Calculated properties

We ran r²SCAN+rVV10 on K2S2 (space group P-62m) and found that its B/G ratio is 2.03, its longitudinal wave velocity is 4.31 km s⁻¹, its S-wave velocity VS is 2.35 km s⁻¹, its Debye velocity is 2.62 km s⁻¹, its ΘD is 252 K and its κL,min is 0.52 W/(m K). We ran r²SCAN+rVV10 on C21H12 (space group R3c) and found that its B/G ratio is 2.07, its longitudinal wave velocity is 3.74 km s⁻¹, its S-wave velocity VS is 2.03 km s⁻¹, its Debye velocity is 2.26 km s⁻¹, its ΘD is 326 K and its κL,min is 1.0 W/(m K).